compound, space group, functional, result, experimental value
K7Nb(SO4)6, R-3, DFT-r2SCAN, energy above the ground-state hull 0.0 meV atom⁻¹; cohesive energy per atom 4.55 eV atom⁻¹; ρ 2.52 g/cc, -
KMnF4·H2O, C2/c, r²SCAN+U, energy above the ground-state hull 3 meV atom⁻¹; ρ 2.93 g/cc, -
Pb(PF6)Br, P1, DFT-r2SCAN, energy above the ground-state hull 32 meV atom⁻¹; cohesive energy per atom 3.89 eV atom⁻¹; ρ 4.72 g/cc; spin-orbit-corrected formation energy per atom -2.430 eV atom⁻¹, -
Rb2B2P2O9, P-1, DFT-r2SCAN, energy above the ground-state hull 0.0 meV atom⁻¹; cohesive energy per atom 5.59 eV atom⁻¹; ρ 3.39 g/cc, -
columbite-type MgV2O6, Pbcn, DFT-r2SCAN, energy above the ground-state hull 21 meV atom⁻¹; cohesive energy per atom 5.78 eV atom⁻¹; ρ 4.07 g/cc, -
Sr2CaP2, Cmc21, r²SCAN+rVV10, energy above the ground-state hull 23 meV atom⁻¹; cohesive energy per atom 3.93 eV atom⁻¹; ρ 3.10 g/cc, -
Ni2In-type CaF2, -, DFT-r2SCAN, energy above the ground-state hull 191 meV atom⁻¹; cohesive energy per atom 5.33 eV atom⁻¹; ρ 3.60 g/cc, "CaF2 (CaF2 type, Fm-3m): density = 3.18 g/cm³; CaF2 (Fm-3m): cohesive energy = 5.348 eV per atom (298 K, enthalpy of atomization at 25 C)"
Ag7S2ClF2, Imm2, DFT-r2SCAN, energy above the ground-state hull 36 meV atom⁻¹; cohesive energy per atom 2.96 eV atom⁻¹; ρ 6.85 g/cc, -